Calculated properties

At the SG4 level, Al<sub>3</sub>B<sub>3</sub>As<sub>4</sub>Sb<sub>2</sub> (P3m1, trigonal) (ε<sub>biax</sub> = +1.5% in the (0001) plane) shows a lowest optical-branch frequency at the BZ center (negative for an imaginary mode) of 36.73 cm⁻¹.
At the DFT-r2SCAN level, CsAsF4 (P21) shows a C<sub>11</sub> of 23.4 GPa, a C<sub>12</sub> of 13.1 GPa, a C<sub>13</sub> of 11.5 GPa, a C<sub>22</sub> of 21.3 GPa, a C<sub>23</sub> of 6.8 GPa and a C<sub>33</sub> of 30.5 GPa.
According to DFT-r2SCAN, Pd<sub>2</sub>Cu intermetallic (I4/mmm, tetragonal) (remark: metallic, and in good metals electrons carry most of the heat) has a Wiedemann–Franz estimate of κ<sub>e</sub> at T = 300 K of 140 W/(m K), a Pugh ratio (K/G) of 3.27, a longitudinal wave speed c<sub>L</sub> of 4.76 km s⁻¹, a transverse sound velocity of 2.22 km s⁻¹, an average sound velocity of 2.50 km s⁻¹, a Debye temperature of 310 K and a κ<sub>ph</sub>,min of 0.89 W/(m K).
At the DFT-PBEsol level, SrCuGe<sub>3</sub> (strontium copper germanide) (I4mm, tetragonal) (lattice fixed to that of SrPdGe<sub>3</sub>) shows a nearest-neighbor distance averaged over all atoms of 2.647 Å and an average Cu-site bond length (5 nearest neighbors) of 2.489 Å.
At the r²SCAN+rVV10 level, C<sub>2</sub>H<sub>20</sub>CuLi<sub>2</sub>N<sub>6</sub>O<sub>22</sub>P<sub>6</sub> (P-1, triclinic) shows a distance to the convex hull of 39 meV/atom, an energy of cohesion of 4.48 eV/atom and a ρ<sub>calc</sub> of 2.16 g/cm3.
At the DFT-r2SCAN level, SrY2In2 (P4/mbm) shows a principal component of the electric field gradient at the strontium site of 6.67 ×10²¹ V/m², an EFG asymmetry (Sr) of 0.00, an absolute value of the nuclear quadrupole coupling constant of strontium of 49.2 MHz, a highest Sr NQR frequency of 8.20 MHz, a principal component of the electric field gradient at the yttrium site of 5.98 ×10²¹ V/m² and an EFG asymmetry (Y) of 0.58.
At the r²SCAN+rVV10 shifted to the HSE06 gap level, Ba<sub>4</sub>HgI<sub>5</sub> (barium mercury iodide) (Immm, orthorhombic) shows a n (E ∥ a, λ = 589 nm) of 1.66, a n<sub>b</sub>(589 nm) of 2.56 and a refractive index for 589 nm light polarised parallel to the c-axis of 1.63.
At the r²SCAN with HSE06 band edges level, Co on Sb's site in Sb2(SO4)3 (P21/c) (site 4e at 0.35 0.06 0.78) (remark: further charges may be stable) shows an ε(-1/0) − E<sub>v</sub> of 1.40 eV, an E<sub>c</sub> − ε(-1/0) of 4.18 eV, an ε(-2/-1) − E<sub>v</sub> of 4.79 eV and an E<sub>c</sub> − ε(-2/-1) of 0.79 eV.
According to DFT-r2SCAN, a (10-11)-oriented surface of Ca<sub>2</sub>NiRh<sub>3</sub> intermetallic (R-3m, rhombohedral) (spin-paired calculation) has a vacuum work function of 2.65 eV.
At the r²SCAN+U level, the (110) surface of MgFeGaO4 (Imma) shows a specific surface energy of 1.24 J/m^2.
At the DFT-r2SCAN level, NiAl (C2/m) shows a principal component of the electric field gradient at the nickel site of 1.78 ×10²¹ V/m², an EFG asymmetry (Ni) of 0.04, an absolute value of the nuclear quadrupole coupling constant of nickel of 6.97 MHz, a highest Ni NQR frequency of 3.49 MHz, a principal component of the electric field gradient at the aluminum site of -0.97 ×10²¹ V/m² and an EFG asymmetry (Al) of 0.27.
According to DFT-r2SCAN, Sc<sub>3</sub>GaN (scandium gallium nitride) (Pm-3m, cubic) has a one-dimensional r.m.s. amplitude of vibration of scandium atoms at 0 K of 0.044 Å, a one-dimensional r.m.s. amplitude of vibration of gallium atoms at 0 K of 0.043 Å and a one-dimensional r.m.s. amplitude of vibration of nitrogen atoms at 0 K of 0.051 Å.
According to r²SCAN+rVV10, Ba2GeAs2 (P21/c) (at 300 K) has a lattice thermal conductivity κ<sub>L</sub> of 1.8 W/(m K), a lattice thermal conductivity κ<sub>pure</sub> of isotopically pure material of 1.8 W/(m K), a lattice contribution to the thermal conductivity with 100 nm grains of 1.3 W/(m K), a thermal diffusivity α (lattice only) of 1.4 mm²/s, an isochoric heat capacity per unit volume of 1.28 MJ/(m³ K) and an anharmonic phonon line width in % of frequency (heat-capacity-weighted average) of 1.3.
At the DFT-r2SCAN level, a neutral Ge-on-Rh antisite (site 2 of 3) in Sr<sub>2</sub>MgRh<sub>4</sub>Ge<sub>3</sub> (strontium magnesium rhodium germanide) (P-4m2, tetragonal) (30-atom host supercell) shows a DOS near E<sub>F</sub> (about ±0.4 eV) of 0.438 states/eV per atom.
At the DFT-r2SCAN level, a (10-10)-oriented surface of FeWN<sub>2</sub> (iron tungsten nitride) (P6<sub>3</sub>/mmc, hexagonal) (top layer N, then FeW) shows an isotropic part of the surface stress tensor (positive for tension) of 4.7 N/m.
At the r²SCAN+U level, NiIn<sub>2</sub>SnO<sub>6</sub> (nickel indium tin oxide) (R3, rhombohedral) shows a Pugh ratio (K/G) of 2.38, a longitudinal wave speed c<sub>L</sub> of 6.25 km s⁻¹, a transverse sound velocity of 3.24 km s⁻¹, an average sound velocity of 3.63 km s⁻¹, a Debye temperature of 473 K and a κ<sub>ph</sub>,min of 1.4 W/(m K).
According to SCAN+rVV10, Ti<sub>3</sub>Fe intermetallic (Immm, orthorhombic) has an E<sub>form</sub> of -0.16 eV/atom.
At the DFT-r2SCAN level, BaPtSi<sub>2</sub> (barium platinum silicide) (Pmmn, orthorhombic) shows a volume per atom of 22.6 Å3/atom.
At the DFT-r2SCAN level, Mg<sub>3</sub>Y<sub>2</sub>Hf intermetallic (P4/mmm, tetragonal) shows a phonon-limited basal-plane resistivity at 300 K of 68.34 uOhm cm, a phonon resistivity ρ<sub>ph</sub> parallel to c at T = 300 K of 106.1 uOhm cm, a λ<sub>e</sub>-ph of 0.379 and an electron mean free path λ (300 K) of 3.302 nm.
According to DFT-r2SCAN, tricopper silicide (Cu<sub>3</sub>Si) (I4/mmm, tetragonal) has a ρλ along the worst axis of 8.28 ×10⁻¹⁶ Ω m².
According to DFT-r2SCAN, AgGeAsS (R3m, rhombohedral) has a volume per atom of 23.1 Å3/atom.
At the the Boltzmann equation for a metal (on r²SCAN's electron-phonon coupling, with PBEsol's spin-orbit correction) level, Ta2N (P-31m) shows an electron MFP at 300 K (r²SCAN, incl. SOC correction if any) of 5.4 nm, a r2SCAN electron-phonon resistivity at 300 K, SOC-corrected where applicable of 32.83 uOhm cm, an electrical resistivity of a square nanowire 8 nm wide at 300 K (r2SCAN, with any SOC correction) of 29.3 uOhm cm, an electron mean free time in the Drude model at 300 K of 9.88 fs, a resistivity along the most resistive direction divided by that along the least resistive (r²SCAN, any spin-orbit correction included) of 2.26 and a r2SCAN electron-phonon resistivity at 300 K in the lowest-resistivity direction, including any SOC correction of 20.62 uOhm cm.
At the DFT-HSE06 level, K3Ce2ZrS6 (C2/m) shows a calculated bandgap energy of 0.50 eV.
According to DFT-r2SCAN, Mg5AuZn2 (I4/mcm) has a reflectivity at 450 nm of 81 %, a reflectivity at 550 nm of 85 %, a reflectivity at 633 nm of 87 % and a reflectivity at 650 nm of 87 %.